When NbMoAs2 (P2_1/m) is calculated with r2SCAN, the magnetic moment per formula unit is 0.00 μB.